Simulation summary

| crystal | space group | system | theory | λe-ph | 300 K electron mean free path [nm] | expt. |
|---|---|---|---|---|---|---|
| fluorite-type PtGa2 | Fm-3m | at 4 GPa | DFT (PBEsol) | 0.670 | 7.837 | - |
| NaTl-type LiZn | Fd-3m, no. 227 | +1.8% shear strain between [001] and [110] | DFT (PBEsol) | 0.424 | 11.85 | - |
| B2 LuAg | - | - | r2SCAN meta-GGA | 0.313 | 8.682 | - |
| face-centered cubic Pt | - | - | DFT (PBEsol) | 0.548 | 5.817 | electron–phonon coupling constant = 0.6 (empirical, from tunnelling, Tc and specific heat) |